Simulation summary

crystal  symmetry  system  theory  remark  result
(100) RhGeO₄ surface  Cmmm  film thickness 12.6 Å  DFT-r2SCAN  -  electronic density of states near the Fermi level (within about 0.2 eV) 0.524 states/eV per atom
Hf₂NbTl  Cmcm  -  r²SCAN+SOC  -  electronic density of states near the Fermi level (within about 0.2 eV) 0.829 states/eV per atom
Ta2Mo  I4/mmm  (110) surface, 6.8 Å film  r²SCAN+SOC  -  electronic density of states near the Fermi level (within about 0.2 eV) 0.991 states/eV per atom
SrCu₂GeSb₂  P3̄m1  lattice fixed to that of SrCu₂SnSb₂  DFT-HSE06  -  electronic density of states near the Fermi level (within about 0.2 eV) 0.068 states/eV per atom; VRH shear modulus G 19.60 GPa; VRH-averaged elastic modulus E 50.69 GPa; c11 89.84 GPa; c12 40.25 GPa; c13 26.47 GPa
Cu₃Pt  R3̄m  lattice fixed to that of Cu₃Ni  HSE12s  -  electronic density of states near the Fermi level (within about 0.2 eV) 0.274 states/eV per atom; average Fermi velocity 10.02 10⁵ m/s
Ba₅Ga  P4/mmm  -  optPBE-vdW  -  electronic density of states near the Fermi level (within about 0.2 eV) 1.496 states/eV per atom
HfFeAl₅  P4/mmm  -1.2% (110) biaxial strain  rSCAN  doubtful: the average over energy may be far from the value at the Fermi level itself, and can even change the other way  electronic density of states near the Fermi level (within about 0.2 eV) 0.362 states/eV per atom
BaRh₃Pb₂  P6/mmm  -  rev-vdW-DF2  -  electronic density of states near the Fermi level (within about 0.2 eV) 0.478 states/eV per atom